Q: What does r2SCAN+rVV10 give for WSi2N4/BiI3 bilayer?
A: The E_bind is 13.64 meV Å⁻², the vertical distance between the layers is 3.539 Å and the potential step due to the interface dipole is -0.07 eV.

Q: What does r2SCAN meta-GGA give for AgNi5Te8 in F-43m?
A: The ε″ (interband, 0.5 eV) is 104, the ε″ (interband, 0.75 eV) is 48, the ε″ (interband, 1 eV) is 24, the ε″ (interband, 1.25 eV) is 25, the ε″ (interband, 1.5 eV) is 17 and the ε″ (interband, 2 eV) is 13.